Chevrel-phase Mo₆PrSe₈
functional: DFT-r2SCAN
absorption cross section per unit volume of a small sphere in water from 400 to 700 nm: 6.6 μm²/μm³
absorption cross section per unit volume of a small sphere in water from 700 to 1350 nm: 1.4 μm²/μm³

Sn2GeSi (P63mc), neutral Ge-on-Si antisite, 32-atom cell, from the pure elements
functional: DFT-r2SCAN
formation energy E$_f$: -0.3 eV

CSe$_2$ (R$\bar{3}$m, rhombohedral)
functional: AFQMC
cohesion energy: 3.533 eV atom⁻¹

CNNaS (Pnma, orthorhombic)
functional: r²SCAN+rVV10
formation enthalpy: -0.5 eV atom⁻¹
observed: formation enthalpy = -171 kJ/mol

amorphous Al$_2$O$_3$-Y$_2$O$_3$-HfO$_2$ (molar ratio 82.9:7.6:9.5)
functional: r²SCAN with HSE06's shift
remark: a learned potential made the glass
theoretical Tauc gap: 5.824 eV
n(633 nm): 1.720

Se$_2$Te$_2$WZr (P$\bar{6}$m2, hexagonal)
functional: DFT-PBEsol
remark: doubtful: it includes the strain energy of another functional's geometry
formation enthalpy: -0.6 eV atom⁻¹

Ca$_2$O$_6$WZn (C2/m, monoclinic)
functional: DFT-r2SCAN
optical dielectric constant: 4.49
ionic dielectric constant: 42.1
index of refraction: 2.12
refractive index anisotropy (Δn): 0.014
below-bandgap Fresnel reflectance: 0.129
α$_e$: 15.1 Å³ per formula unit

Mn2OF3 (Imma)
functional: r²SCAN+U
electron effective mass along the a axis: 0.51 mₑ
effective electron mass in the b direction: 0.86 mₑ
electron effective mass along the c axis: 1.5 mₑ

CuFeMnRuTi$_2$ (P4/nmm, tetragonal)
functional: DFT-r2SCAN
largest site-resolved magnetic moment: 3.48 μ_B
J$_s$: 0.00 T
magnitude of the spin polarization at the Fermi level: 0.00 %
min(E$_{non}$-FM) − E$_{FM}$: -115 meV per magnetic atom

KSi2P3 (C2/c), P vacancy, site 8f at 0.15 0.32 0.82
functional: DD-RSH-CAM
ε(1+/0) − E$_v$: 0.84 eV
E$_c$ − ε(1+/0): 1.06 eV
ε(0/1-) − E$_v$: 1.28 eV
E$_c$ − ε(0/1-): 0.62 eV

AuBaLaO$_3$ (Cmcm, orthorhombic)
functional: DFT-HSE06
theoretical E$_g$ (direct): 3.64 eV
theoretical band gap with SOC: 3.38 eV
theoretical minimum direct band gap with spin-orbit coupling: 3.50 eV

CaLa$_{15}$Y$_4$ (P4/mmm, tetragonal)
functional: DFT-r2SCAN
mean atomic volume: 38 Å3/atom

ClF$_6$Na$_3$Sn$_2$ (R$\bar{3}$c, rhombohedral)
functional: MS2
formation enthalpy: -2.4 eV atom⁻¹

BeP$_2$ (P2$_1$/c, monoclinic)
functional: DFT-r2SCAN
Be–P nearest-neighbor distance: 2.13 angstrom

SnTi$_3$ (Cmcm, orthorhombic), (001)-oriented surface, SnTi3-terminated, with SnTi3 beneath
functional: DFT-r2SCAN
outward relaxation of surface Ti atoms relative to the slab center: -0.10 angstrom
outward relaxation of surface Sn atoms relative to the slab center: 0.22 angstrom

CrO$_5$SrV (C2/c, monoclinic), temperature: 600 K
functional: r²SCAN+U
lattice thermal conductivity κ$_L$ of an individual 100 nm crystallite along the a axis: 2.1 W m⁻¹ K⁻¹
lattice thermal conductivity along the b axis within a single 100 nm grain: 2.0 W m⁻¹ K⁻¹
lattice thermal conductivity along the c axis within a single 100 nm grain: 2.2 W m⁻¹ K⁻¹

C40 NbSi$_2$ (P6$_2$22, hexagonal), (0001)-oriented surface, NbSi$_2$-terminated, with NbSi$_2$ beneath
functional: DFT-r2SCAN
vacuum work function: 4.0 eV
observed: NbSi2 (P6222): work function = 4.34 eV

Cl$_4$MgZn (P2$_1$/c, monoclinic)
functional: DFT-HSE06
theoretical bandgap energy: 6.0 eV

bixbyite O$_3$Y$_2$, silicon–vacancy complex (Si$_{\mathrm{Y}}$–Va$_{\mathrm{Y}}$)
functional: DFT-r2SCAN
binding energy (isolated defects minus complex) for Si$_{\mathrm{Y}}^{1+}$ + Va$_{\mathrm{Y}}^{3-}$ ⇌ (Si$_{\mathrm{Y}}$-Va$_{\mathrm{Y}}$)$^{2-}$: 1.43 eV

Ba2Ge2Se5 (Pnma)
functional: r²SCAN+rVV10
mean Ba on-site force constant: 58 N/m
mean Ge on-site force constant: 159 N/m
mean Se on-site force constant: 94 N/m

Ca4ScN3 (R-3m)
functional: r²SCAN, from the optical spectrum
conduction-electron plasma energy: 2.67 eV

AlPt$_9$V$_2$ (P4/mmm, tetragonal)
functional: DFT-r2SCAN
mean atomic volume: 15 Å3/atom

AgBa (Pm$\bar{3}$m, cubic)
functional: DFT-r2SCAN
barium 5d density of states at the Fermi energy per eV per barium atom: 1.26
silver 4d density of states at the Fermi energy per eV per silver atom: 0.036

La4AgIn (P21/m)
functional: DFT-r2SCAN
elastic constant C$_{44}$: 16.8 GPa
elastic constant C$_{55}$: 11.8 GPa
elastic constant C$_{66}$: 15.4 GPa
elastic constant C$_{15}$: 3.5 GPa
elastic constant C$_{25}$: 2.4 GPa
elastic constant C$_{35}$: -4.6 GPa